{"compound": "Fr2LiTmAt6", "space_group": "Fm-3m, No. 225", "method": "r²SCAN+rVV10", "volume [Å³/atom]": 45}
{"compound": "MgTaB4", "space_group": "P6/mmm, No. 191", "method": "DFT-r2SCAN", "volume [Å³/atom]": 9}